DFT results

MgCd2ZnO4 (No. 160), +3.6% shear strain between [0001] and [11-20]
functional: MACE-MPA-0 (machine-learned potential)
lowest optical phonon at the zone centre (negative if imaginary): 29.64 cm⁻¹

ZnO (P63mc), +1% biaxial strain in the (11-20) plane
functional: Tersoff (force field)
lowest optical phonon at the zone centre (negative if imaginary): 29.04 cm⁻¹

TiSn3S3Se5 (No. 156), -0.8% uniaxial strain along [1-100]
functional: PET-MAD-S 1.6+D3(BJ) (machine-learned potential)
lowest optical phonon at the zone centre (negative if imaginary): 16.54 cm⁻¹

SrPdP (No. 109)
functional: HSE06 hybrid DFT
lowest optical phonon at the zone centre (negative if imaginary): 92.98 cm⁻¹

LiIrTe2 (No. 164), +4.5% shear strain between [11-20] and [1-100]
functional: r2SCAN meta-GGA
lowest optical phonon at the zone centre (negative if imaginary): 142.6 cm⁻¹

inverse Heusler Mn2FeGa (No. 216), -2% biaxial strain in the (001) plane
functional: DFT (PBEsol)
remark: doubtful
lowest optical phonon at the zone centre (negative if imaginary): 197.7 cm⁻¹

Zr2VMo3N6 (P312)
functional: PET-OMat-S (machine-learned potential)
lowest optical phonon at the zone centre (negative if imaginary): 103.2 cm⁻¹

Ga4SnSb2Te (No. 121)
functional: PET-OMat-S (machine-learned potential)
lowest optical phonon at the zone centre (negative if imaginary): 45.76 cm⁻¹

InAsO4 (No. 88)
functional: HSE06 hybrid DFT
lowest optical phonon at the zone centre (negative if imaginary): 110.6 cm⁻¹

GaAl4P2As3 (No. 119)
functional: DFT-LDA
lowest optical phonon at the zone centre (negative if imaginary): 72.51 cm⁻¹

Al3PAsSb (No. 44)
functional: DFT (PBEsol)
lowest optical phonon at the zone centre (negative if imaginary): 69.45 cm⁻¹

VNi2Si2 (No. 139), on the lattice of TaNi2Si2
functional: DFT (PBEsol)
lowest optical phonon at the zone centre (negative if imaginary): 134.1 cm⁻¹